Sc2YNa3Te6 (space group C2/m) by r²SCAN+rVV10 → m*h,a 0.32 m_e, hole effective mass along [010] 0.32 m_e, effective hole mass along the ab-plane normal 2.9 m_e
InAgS2 (space group R-3m), free carriers (electrons) by r²SCAN + spin-orbit coupling (remark: The undoped crystal's own electrons and holes change the coefficient by 10 μV/K or more up to 10¹⁹ per cm³ at 600 K and up to 10²⁰ at 900 K, and the second set's often at heavier doping and lower temperature too. Those values hang on the gap, and on giving electrons and holes the same relaxation time. r2SCAN usually makes a gap too narrow. HSE06 gives these bands a gap of 0.90 eV) → thermoelectric power at 600 K and a carrier density of 1e+18 cm⁻³ -62 uV/K, thermoelectric power at 600 K and a carrier density of 1e+19 cm⁻³ -259 uV/K, thermoelectric power at 600 K and a carrier density of 1e+20 cm⁻³ -169 uV/K, thermoelectric power at 600 K and a carrier density of 1e+21 cm⁻³ -42 uV/K
CrEuO4 (space group I41/amd) by r²SCAN → orbital-resolved DOS at EF for Eu 5d (eV⁻¹ per Eu atom) 0.061, orbital-resolved DOS at EF for Eu 4f (eV⁻¹ per Eu atom) 2.35, orbital-resolved DOS at EF for Cr 3d (eV⁻¹ per Cr atom) 0.60, orbital-resolved DOS at EF for O 2p (eV⁻¹ per O atom) 0.10
AgMg2Sc (space group F-43m), (110)-oriented surface, outermost layer AgMg2Sc, subsurface AgMg2Sc by r²SCAN → mean in-plane tensile surface stress 0.8 N/m